## pyrochlore Y2Mn2O7
HSE06, on the structure from r2SCAN results
high-frequency dielectric constant ε∞: 6.10

## orthorhombic CaTa2O6 in Pnma
r2SCAN results
high-frequency dielectric constant ε∞: 4.56
lattice contribution to the permittivity ε_latt: 35.5
index of refraction: 2.13
linear birefringence: 0.182
sub-gap reflectivity R: 0.131
electronic polarizability volume: 14.5 Å³ per formula unit

## tetragonal In2AsP in P-4m2
r2SCAN and r2SCAN+rVV10 results
high-frequency dielectric constant ε∞: 11.0
lattice contribution to the permittivity ε_latt: 2.90
index of refraction: 3.32
linear birefringence: 0.007
sub-gap reflectivity R: 0.289
electronic polarizability volume: 19.7 Å³ per formula unit

## SrI2 in Pnma
HSE06 results
high-frequency dielectric constant ε∞: 3.54
index of refraction: 1.88
linear birefringence: 0.030
sub-gap reflectivity R: 0.094
electronic polarizability volume: 13.9 Å³ per formula unit
measured: SrI2 (Pbca): refractive index = 2.05 (at 435 nm, Eu-doped)

## trigonal MgAl2O4 in P3m1
HSE06 results
high-frequency dielectric constant ε∞: 2.88
index of refraction: 1.70
linear birefringence: 0.003
sub-gap reflectivity R: 0.067
electronic polarizability volume: 6.07 Å³ per formula unit
measured: MgAl2O4 (Fd-3m): electronic permittivity = 3 (from n squared); MgAl2O4 (cubic spinel, Fd-3m): refractive index = 1.72 (ceramic)

## hexagonal LuGaO3 in P6_3cm
r2SCAN results
high-frequency dielectric constant ε∞: 3.97
lattice contribution to the permittivity ε_latt: 8.16
index of refraction: 1.99
linear birefringence: 0.006
sub-gap reflectivity R: 0.110
electronic polarizability volume: 7.00 Å³ per formula unit

## Sr2FeGaO5 in Cmc21
HSE06 results
high-frequency dielectric constant ε∞: 3.85
index of refraction: 1.96
linear birefringence: 0.163
sub-gap reflectivity R: 0.105
electronic polarizability volume: 13.8 Å³ per formula unit

## trigonal AlSiSe3 in P-31m
r2SCAN and r2SCAN+rVV10 results
high-frequency dielectric constant ε∞: 6.91
lattice contribution to the permittivity ε_latt: 4.03
index of refraction: 2.63
linear birefringence: 0.641
sub-gap reflectivity R: 0.202
electronic polarizability volume: 18.1 Å³ per formula unit

## orthorhombic MgMoTeO6 in P2_12_12
r2SCAN and r2SCAN+rVV10 results
high-frequency dielectric constant ε∞: 4.23
lattice contribution to the permittivity ε_latt: 10.1
index of refraction: 2.06
linear birefringence: 0.312
sub-gap reflectivity R: 0.119
electronic polarizability volume: 14.4 Å³ per formula unit

## orthorhombic BaNiO2 in Cmcm
HSE06 results
high-frequency dielectric constant ε∞: 4.15
index of refraction: 2.04
linear birefringence: 0.251
sub-gap reflectivity R: 0.117
electronic polarizability volume: 7.68 Å³ per formula unit

## tetragonal Y2Ti2O5S2 in I4/mmm
r2SCAN results
high-frequency dielectric constant ε∞: 6.14
lattice contribution to the permittivity ε_latt: 28.9
index of refraction: 2.48
linear birefringence: 0.028
sub-gap reflectivity R: 0.181
electronic polarizability volume: 24.6 Å³ per formula unit

## AgF2 in Cmce
PBEsol+U results
high-frequency dielectric constant ε∞: 4.85
lattice contribution to the permittivity ε_latt: 3.64
index of refraction: 2.20
linear birefringence: 0.690
sub-gap reflectivity R: 0.141
electronic polarizability volume: 5.60 Å³ per formula unit